Ba2SiS4 [Pnma] by r2SCAN -> formation enthalpy -1.89 eV atom⁻¹
MgCr5S8 [I-4m2] by r2SCAN -> formation enthalpy -1.11 eV atom⁻¹
Y2CoRu3P4 [C222] by r2SCAN -> formation enthalpy -1.08 eV atom⁻¹
LaFe4Si2 [I4/mmm] by r2SCAN -> formation enthalpy -0.17 eV atom⁻¹
CaY3Si8 [P6/mmm] by PBEsol -> formation enthalpy -0.56 eV atom⁻¹
Ti3Sb [Pm-3m] by OFR2 (remark: doubtful: it includes the strain energy of another functional's geometry) -> formation enthalpy -0.37 eV atom⁻¹
ordered Rb0.5Cs0.5ZnAs0.5P0.5 [C2/m] by r2SCAN -> formation enthalpy -0.56 eV atom⁻¹
Y6CTe5 [C2/m] by r²SCAN+rVV10 -> formation enthalpy -1.44 eV atom⁻¹
TeAsI [P3m1] by PET-MAD-S 1.6+D3(BJ) (machine-learned potential) -> formation enthalpy -0.26 eV atom⁻¹
Sr8PdBi5 [I-4] by r²SCAN+rVV10 -> formation enthalpy -0.99 eV atom⁻¹
1T-zirconium(IV) selenide [P-3m1] by BLYP (remark: it relaxed far from the starting structure) -> formation enthalpy -1.43 eV atom⁻¹
HfMnSi [I4/mmm] by r2SCAN -> formation enthalpy -0.66 eV atom⁻¹